Simulation summary

| formula | symmetry | method | result |
|---|---|---|---|
| ZrNbC2 | P4/mmm | r2SCAN meta-GGA | quadrupole coupling size (Nb) 26.3 MHz; highest NQR line (Nb) 4.38 MHz |
| Ca₂Rh₃Ir₂B₄ | No. 69 | r2SCAN meta-GGA | quadrupole coupling size (B) 1.00 MHz; highest NQR line (B) 0.534 MHz |
| Sr₂Ni₂ZrS₅ | No. 12 | r2SCAN meta-GGA | quadrupole coupling size (Ni) 32.4 MHz; highest NQR line (Ni) 16.4 MHz; field gradient Vzz (Zr) -5.91 ×10²¹ V/m²; field gradient's asymmetry (Zr) 0.84; quadrupole coupling size (Zr) 25.1 MHz; highest NQR line (Zr) 6.83 MHz |
| Sc₂Cu₆Al | No. 164 | r2SCAN meta-GGA | quadrupole coupling size (Cu) 8.74 MHz; highest NQR line (Cu) 4.79 MHz; field gradient Vzz (Al) -0.11 ×10²¹ V/m²; field gradient's asymmetry (Al) 0.19; quadrupole coupling size (Al) 0.394 MHz; highest NQR line (Al) 0.117 MHz |